First-principles data

r2SCAN+U run on MgFeVP4O14 [P1] finished: computed E_gap = 1.60 eV
GW (G₀W₀@r2SCAN) run on moganite (silicon dioxide), start: r²SCAN finished: computed E_gap = 9.74 eV [experiment: SiO2 (amorphous, fused silica): band gap = 9.0 eV (298 K)]
HSE run on Mg3Sc4Ru [P4/mmm] finished: computed E_gap = 0.00 eV
G0W0 with spin-orbit coupling run on ordered Hf0.0625Zr0.9375O2 [P1] finished: computed E_gap = 5.60 eV
r2SCAN+rVV10 run on IrPtTe6 [R-3] finished: computed E_gap = 0.00 eV
MS1 run on Ru2Ti [Fd-3m], constrained to the TiCo2 lattice finished: computed E_gap = 0.00 eV
HSE run on Zn16S17 [C2] finished: computed E_gap = 2.58 eV
HSE run on Al6As5Sb [Pmm2] finished: computed E_gap = 1.53 eV
r²SCAN run on SnPt2Ca2 [C2/c] finished: computed E_gap = 0.00 eV
r²SCAN run on Rh5Mg4Ge [P4/mmm] finished: computed E_gap = 0.00 eV
HSE run on Tl2NaF7 [R-3m] finished: computed E_gap = 3.60 eV
M05-2X run on C10H6S2 [P-1], at p = 3 GPa finished: computed E_gap = 5.33 eV